Simulation summary

| compound | space group | theory | result |
|---|---|---|---|
| Al3Nb3C4 | P3m1 | PBEsol | unit cell volume (10 atoms) 123.7 Å³ |
| ZrC | P63mc | SevenNet-0+D3(BJ) (machine-learned potential) | unit cell volume 194.7 Å³; number of formula units Z 6 |
| tetragonal Y₃Ag | No. 123 | r2SCAN+SOC | unit cell volume 115.4 Å³; number of atoms in the cell 4; volume per atom 28.84 Å³ |
| rhombohedral La₂PbI₂ | No. 166 | vdW-DF3-opt1 | unit cell volume (hexagonal axes) 590.4 Å³; number of atoms in the cell 15 |